Calculated properties

[HSE06] diamond cubic Si (Fd-3m, no. 227), (C_Si–V_Si) defect complex (remark: the host may rearrange around v_Si(-2)): binding energy (positive if they attract) (C_Si(0) + v_Si(-2) → C_Si–v_Si(-2)) = 0.46 eV
[PBE0] α-Al2O3 (R-3c, no. 167), (Ga_Al–Cu_i) defect complex: binding energy (positive if they attract) (Ga_Al(0) + Cu_i(+3) → Ga_Al–Cu_i(+3)) = 0.13 eV, binding energy (positive if they attract) (Ga_Al(0) + Cu_i(+2) → Ga_Al–Cu_i(+2)) = 0.07 eV, binding energy (positive if they attract) (Ga_Al(0) + Cu_i(+1) → Ga_Al–Cu_i(+1)) = 0.07 eV
[PBE0] bixbyite In2O3, (Mo_In–Zn_In) defect complex: binding energy (positive if they attract) (Mo_In(+3) + Zn_In(-1) → Mo_In–Zn_In(+2)) = 1.39 eV, binding energy (positive if they attract) (Mo_In(+2) + Zn_In(-1) → Mo_In–Zn_In(+1)) = 1.03 eV
[r²SCAN] wurtzite GaN (P63mc), F on N's site next to a vacancy of Ga: binding energy (positive if they attract) (F_N(+2) + v_Ga(0) → F_N–v_Ga(+2)) = 1.64 eV, binding energy (positive if they attract) (F_N(+2) + v_Ga(-1) → F_N–v_Ga(+1)) = 2.76 eV, binding energy (positive if they attract) (F_N(+2) + v_Ga(-2) → F_N–v_Ga(0)) = 3.47 eV, binding energy (positive if they attract) (F_N(+2) + v_Ga(-3) → F_N–v_Ga(-1)) = 4.16 eV
[HSE06] HfZrO4 (Pc), Sc on Hf's site next to Ta on Hf's site, an ordered alloy (remark: some electrons of Sc_Hf–Ta_Hf(-5) may be the host's own; some electrons of Ta_Hf(-4) may be the host's own): binding energy (positive if they attract) (Fermi level at the conduction band's bottom) = -0.38 eV
[PBE0] β-Ga2O3 (C2/m, no. 12), (C_O–Li_Ga) defect complex (remark: C_O–Li_Ga(+4) has rearranged away from the named sites): binding energy (positive if they attract) (C_O(+4) + Li_Ga(0) → C_O–Li_Ga(+4)) = 7.11 eV
[HSE06] monoclinic HfO2, (In_Hf–Si_Hf) defect complex (remark: the host may rearrange around In_Hf–Si_Hf(+2); the host may rearrange around In_Hf(+1)): binding energy (positive if they attract) (In_Hf(+1) + Si_Hf(+1) → In_Hf–Si_Hf(+2)) = 0.49 eV
[HSE06] monoclinic ZrO2, (N_O–Sc_Zr) defect complex (remark: the host may rearrange around N_O(+3)): binding energy (positive if they attract) (N_O(+3) + Sc_Zr(-1) → N_O–Sc_Zr(+2)) = 1.17 eV